{"formula": "tetragonal Ga2BiP (gallium bismuth phosphide)", "sg": "I-42d", "case": "interstitial Mg (Mg_i)", "xc": "r²SCAN+rVV10", "remark": "with one Ga atom pushed out of its site", "voltage for inserting one magnesium atom [V]": -0.66, "lattice volume expansion due to a single magnesium interstitial [Å³]": 25.3}